{"compound": "LiAsCO", "space_group": "Cmcm", "method": "r²SCAN+D3(BJ)", "softest optical mode frequency at q = 0 (negative if unstable) [cm⁻¹]": 75.42, "average electronic part of the relative permittivity": 3.872, "polarization-averaged long-wavelength refractive index": 1.968}
{"compound": "C3H9B3Cl9N3Si3", "space_group": "R3c", "method": "r²SCAN+rVV10", "3p orbital population per Si atom (occupied states)": 1.4, "VBM-referenced center of mass of the occupied Si 3p partial DOS [eV]": -4.27, "2p orbital population per B atom (occupied states)": 1.6, "VBM-referenced center of mass of the occupied B 2p partial DOS [eV]": -3.52, "2p orbital population per C atom (occupied states)": 3.6, "VBM-referenced center of mass of the occupied C 2p partial DOS [eV]": -3.09}
{"compound": "InLi4O2", "space_group": "R-3m", "method": "DFT-r2SCAN", "enthalpy of formation [eV per atom]": -1.57}
{"compound": "Sr3Se2S", "space_group": "Immm", "method": "r²SCAN+rVV10", "hull distance [meV per atom]": 7, "E_coh per atom [eV per atom]": 4.80, "ρ_calc [g/cm³]": 4.27}
{"compound": "CrAgTeF2", "space_group": "P4/mmm", "method": "DFT-r2SCAN", "modulus of the Cr atomic spin moment with SO coupling [μ_B]": 2.78}
{"compound": "CuSi2O5", "space_group": "P-1", "method": "r²SCAN+U+rVV10", "E_exfol [meV/Å^2]": 14.1, "exfoliation energy without dispersion correction [meV/Å^2]": 3.1}
{"compound": "Sc2Ti2O7", "space_group": "C2/m", "method": "DFT-r2SCAN", "electron polaron level below the CBM [eV]": 1.32, "electron self-trapping energy [eV]": 0.56, "self-trapping energy E_ST of an electron polaron on a metal or metalloid atom [eV]": 0.56}
{"compound": "rhombohedral Ga2O3(0001) on top of antifluorite Na2Te(111)", "method": "r²SCAN+rVV10", "work of interfacial separation [J/m^2]": 1.48, "shortest film–substrate distance [Å]": 2.34, "interface dipole Δ [eV]": 2.51}